Simulation summary

According to HSE06, AgNi(SO₄)₂ (10-14) in #148 (O-terminated, with O and O beneath, from the bulk band edges) has a CBM depth below vacuum of 7.55 eV.
According to r2SCAN+rVV10 with HSE06 band edges, V_K in K₂GeSe₃ in #2 (atomic position 2i: 0.1, 0.2, 0.12) (remark: further charges may be stable) has a zero-phonon energy for electron capture at a centre of charge 0 of 1.78 eV, a Franck–Condon shift for electron capture at charge 0 of 0.95 eV, an average vibrational quantum for electron capture by a centre of charge 0 of 18 meV, a Huang–Rhys factor (lower bound) for electron capture in the 0 charge state of 53.7, a classical ΔEb for nonradiative electron capture at charge 0 of 0.18 eV and a peak emission energy Eem for electron capture at charge 0 (if radiative) of 0.83 eV.
According to PET-OMat-S (machine-learned potential), Ti4V2Ge5 in Ibam has a formation energy per atom of -0.61 eV/atom.
At the r2SCAN+rVV10 level, Y₃InTe₂ in #71 shows a shear modulus of elasticity of 34 GPa and a Young's modulus of 85 GPa.
At the r2SCAN+rVV10 level, GeAsP in #1 shows an energy above the ground-state hull of 132 meV/atom, a crystal binding energy relative to isolated atoms of 3.46 eV/atom and a crystallographic density Dx of 4.05 g/cc.
At the HSE06 + SOC level, mobile electrons in AgGaSeS in #24 shows a thermoelectric power (TEP) at room temperature with doping of 1e+18 per cubic centimetre of -260 uV/K, a thermoelectric power (TEP) at room temperature with doping of 1e+19 per cubic centimetre of -98 uV/K and a thermoelectric power (TEP) at room temperature with doping of 1e+20 per cubic centimetre of -26 uV/K.
According to r²SCAN, La₃IrAl₃Sn₂ in #189 has an Al–Al nearest-neighbor distance of 2.75 Å, a closest Ir–Al contact distance of 2.75 Å, a closest La–Ir contact distance of 2.98 Å and a closest Al–Sn contact distance of 3.10 Å.
According to r2SCAN+rVV10, LiSrPuSe₃ in #11 has a net magnetization of 0.83 Bohr magnetons per atom.
According to r²SCAN, LaPtP in #109 has a closest Pt–P contact distance of 2.40 Å and a closest La–Pt contact distance of 3.18 Å.
According to TPSS, Na₅HCl₄ (100) in #139 (thickness t = 7.8 Å) has a VBM depth below vacuum of 5.43 eV.
At the HSE06 + SOC level, FeB-type HfSi shows a c-axis Seebeck coefficient αc (undoped, T = 300 K) of -25 uV/K, a c-axis Seebeck coefficient αc (undoped, T = 600 K) of -40 uV/K and a c-axis Seebeck coefficient αc (undoped, T = 900 K) of -47 uV/K.
According to r2SCAN+U, SrCa₂VF₈ in #10 has a volume magnetization μ0M of 0.21 T.